[DFT (r2SCAN)] SmPS4 [I41/acd], at 600 K: lattice thermal conductivity = 1.1 W/(m K), κL (isotopically pure) = 1.1 W/(m K), κ_lat (grain size 100 nm) = 0.82 W/(m K), phonon thermal diffusivity = 0.63 mm²/s, isochoric heat capacity per unit volume = 1.68 MJ/(m³ K), specific-heat-weighted anharmonic phonon linewidth in percent of frequency = 5.7